Compound  Symmetry  Method  Result
Sr2Au3ZnAl4  P-4m2  r2SCAN  Au–Al nearest-neighbor distance 2.59 Å; Zn–Al nearest-neighbor distance 2.61 Å; Sr–Al nearest-neighbor distance 3.38 Å
TmCuGe  P6_3/mmc  r2SCAN  Ge NQCC (absolute value) 4.34 MHz; frequency of the uppermost Ge NQR line 0.723 MHz